Calculated properties

According to r²SCAN, orthorhombic Co5Al3 [Cmmm, orthorhombic] has a B0 of 190 GPa. According to HSE06, Ga at the Zr position (GaZr) in a-Zr33.33O66.67 (at.%) (mean over sites) (remark: this method failed its lab check; a learned potential made the glass) has a defect U_eff, charge state -2 of -1.02 eV. According to r²SCAN, tetragonal Cr5Ir [P4/mmm, tetragonal] has a B0 of 125 GPa. According to r²SCAN, orthorhombic Ca3Fe2N4 [Imm2, orthorhombic] (at 600 K) has a median phonon mean free path for heat conduction of 6.9 nm, a median group velocity vg of the heat carriers of 2.9 km s⁻¹ and a median lifetime of the phonons responsible for heat conduction of 2.3 ps. According to r²SCAN, monoclinic CdBr3 [C2, monoclinic] (remark: doubtful: it relaxed to a cell whose proportions differ from the given one's by over 8%) has a calculated direct band gap of 2.609 eV. At the r²SCAN level, D019 WIr3 [P63/mmc] (remark: metallic, and in good metals electrons carry most of the heat) shows a Wiedemann–Franz estimate of κe at T = 300 K of 41 W/(m K), a B/G of 1.83, a longitudinal wave velocity of 5.50 km s⁻¹, a shear sound velocity of 3.09 km s⁻¹, a Debye sound velocity vD of 3.44 km s⁻¹, a Debye temperature (ΘD) of 421 K and a minimum lattice thermal conductivity of 1.1 W/(m K). According to r²SCAN, cubic Ac2UNpN6 [Fm-3m, cubic] has a magnetic moment of 0.10 μB per atom. According to r²SCAN, ZrH2S [R3m] has a mean Bader basin volume V_Bader of Zr of 11.6 Å3, a mean Bader basin volume V_Bader of H of 5.9 Å3 and a mean Bader basin volume V_Bader of S of 22.0 Å3. According to r²SCAN, orthorhombic BaNi2In [Pmma, orthorhombic] has a magnitude of e²qQ/h at the In site of 234 MHz and a highest-frequency In NQR line of 38.7 MHz. At the PET-OMat-S+D3(BJ) (machine-learned potential) level, orthorhombic BeCd2Te3 [Cmc2_1, orthorhombic] shows a κl,avg (300 K) of 3.638 W/(m K) and an isotopically pure lattice thermal conductivity κ_pure at 300 K, averaged over x, y and z of 3.703 W/(m K). At the r²SCAN level, tetragonal MgRuIr6 [P4/mmm, tetragonal] shows an Im ε_inter at ħω = 3 eV of 17 and an Im ε_inter at ħω = 5 eV of 6.9. At the r2SCAN+rVV10 level, tetragonal Ga2SnTe [I-42d, tetragonal] (at 600 K) shows a median phonon mean free path for heat conduction of 83 nm, a median group velocity vg of the heat carriers of 2.1 km s⁻¹ and a median lifetime of the phonons responsible for heat conduction of 43 ps. According to r2SCAN and r2SCAN+rVV10, tetragonal HgBeTe2 [P-4m2, tetragonal] has a max. EO coefficient rij of 10.4 pm/V, a max. electro-optic FOM (n³r) of 311 pm/V and a maximum n³r/ε with ε along the applied field of 19.1 pm/V. At the r2SCAN+rVV10 level, KLiSc2Te4 [Cmcm] shows a density of 4.67 g/cm^3, an energy relative to competing phases of 71 meV atom⁻¹ and an E_coh of 3.99 eV per atom. According to r2SCAN+rVV10 shifted to the HSE06 gap, monoclinic C2H5O6P [P2_1/c, monoclinic] has a direct absorption edge (α = 1 μm⁻¹) of 7.34 eV, a calculated offset of the absorption onset above the band gap of 0.26 eV, a direct absorption edge (α = 10 μm⁻¹) of 8.13 eV, an α_dir(589 nm) of 0.00 per μm and an ideal PCE at 0.5 μm absorber thickness (direct transitions only) of 0.0 %. At the r2SCAN+rVV10 level, trigonal Se(10-10) on tetragonal Ba2ZrO4(001) shows an ideal work of separation (W_sep) of 0.559 J/m^2, a shortest distance across the interface of 1.89 Å and an interface dipole (ID) of 2.05 eV. At the r2SCAN+rVV10 level, monoclinic C4H14Cl2N2O [C2/c, monoclinic] (remark: elastically unstable) shows an elastic stiffness constant C44 of -1.4 GPa, an elastic stiffness constant C55 of 4.8 GPa, an elastic stiffness constant C66 of 7.4 GPa, an elastic stiffness constant C15 of 2.4 GPa, an elastic stiffness constant C25 of 2.3 GPa and an elastic stiffness constant C35 of -3.5 GPa. According to HSE06+D3, orthorhombic SeO2 (selenium dioxide) [Pmc2_1, orthorhombic] (+3% uniaxial strain along [010]) has a calculated band gap of 5.23 eV. According to r²SCAN, rhombohedral Mg2ZnNpO6 [R3, rhombohedral] has a formation energy of -2.69 eV per atom. According to HSE06 + spin-orbit coupling, conduction electrons in rhombohedral Ag8SF6 [R-3, rhombohedral] has a Seebeck coefficient at 300 K and a carrier concentration of 1e+18 cm⁻³ of -375 uV/K, a Seebeck coefficient at 300 K and a carrier concentration of 1e+19 cm⁻³ of -187 uV/K and a Seebeck coefficient at 300 K and a carrier concentration of 1e+20 cm⁻³ of -56 uV/K. At the r2SCAN+U level, rhombohedral CaV(CO3)2 [R-3, rhombohedral] shows a modulus of rigidity of 42.9 GPa, a Young's modulus of 113 GPa, a negative ratio of transverse to axial strain of 0.31, a density of 3.19 g/cm^3, a bulk modulus B of 95.3 GPa and a universal elastic anisotropy (AU) of 2.0. According to r²SCAN, Y3MgZn4 [R-3m] has a real part of the dielectric function at 633 nm of 0.87 and an imaginary permittivity ε″ at 633 nm of 20. According to PBEsol, AgBiSBr2 [Cmcm] has a B0 of 46 GPa. According to r²SCAN, Ag2AuGaF6 [C2/m] has an Eg (r2SCAN, no SOC) of 1.64 eV. According to r²SCAN, hexagonal Ba2Sr3Si7 [P-62m, hexagonal] has a modulus of rigidity of 32.8 GPa, a Young's modulus of 80.9 GPa, a negative ratio of transverse to axial strain of 0.23, a density of 3.82 g/cm^3, a bulk modulus B of 50.4 GPa and a universal elastic anisotropy (AU) of 0.05. At the r2SCAN with HSE06 band edges level, Si at the B position (SiB) in monoclinic Na3BP2 [P2_1/c, monoclinic] shows a zero-phonon energy for hole capture at a centre of charge -1 of 1.53 eV, a reorganisation energy λ for hole capture by a centre of charge -1 of 0.65 eV, an average phonon energy for hole capture in charge state -1 of 36 meV, a S (Huang–Rhys, lower bound) for h⁺ capture at q = -1 of 17.9, a classical hole capture barrier from the configuration coordinate diagram (initial charge -1) of 0.30 eV and a vertical emission energy for radiative hole capture by the -1 state of 0.88 eV. At the r²SCAN level, the (10-11) face of κ-Zr9Mo4B (terminated by a half-occupied layer of Mo, with Zr beneath) shows an isotropic part of the surface stress tensor (positive for tension) of 1.9 N/m. According to r2SCAN + spin-orbit coupling, electrons in Cu2HgO4 [I41/a] (remark: The undoped crystal's own electrons and holes change the coefficient by 10 μV/K or more up to 10¹⁹ per cm³ at 600 K and up to 10²⁰ at 900 K, and the second set's often at heavier doping and lower temperature too. Those values hang on the gap, and on giving electrons and holes the same relaxation time. r2SCAN usually makes a gap too narrow. HSE06 gives these bands a gap of 1.58 eV) has a Seebeck coefficient at 600 K and a carrier concentration of 1e+18 cm⁻³ of -308 uV/K, a Seebeck coefficient at 600 K and a carrier concentration of 1e+19 cm⁻³ of -391 uV/K, a Seebeck coefficient at 600 K and a carrier concentration of 1e+20 cm⁻³ of -287 uV/K and a Seebeck coefficient at 600 K and a carrier concentration of 1e+21 cm⁻³ of -111 uV/K. According to r²SCAN, WC-type tungsten mononitride has a lowest zone-center optical phonon frequency (negative if imaginary) of 471.7 1/cm. According to r²SCAN, orthorhombic SrAmO4 [Pbcm, orthorhombic] has a density of states effective mass for electrons of 3.1 m_e, an effective density of states in the conduction band at 300 K of 1.3e+20 per cm³, an energy offset of the next same-spin conduction band of 0.00 eV, a ΔE from CBM to opposite-spin CBM of 1.41 eV, a mh of 3.8 m_e and a mdh* of 2.5 m_e. According to r²SCAN, monoclinic La4IrIn2 [C2/m, monoclinic] has a partial DOS of La 5d states at EF per eV and La atom of 1.02, a partial DOS of La 4f states at EF per eV and La atom of 0.11, a partial DOS of Ir 5d states at EF per eV and Ir atom of 0.24, a partial DOS of In 5s states at EF per eV and In atom of 0.035 and a partial DOS of In 5p states at EF per eV and In atom of 0.84. According to r²SCAN, orthorhombic Mn5Pt6Cu [Immm, orthorhombic] has an absolute value of the spin moment μS at the Mn site (SOC included) of 4.01 μB.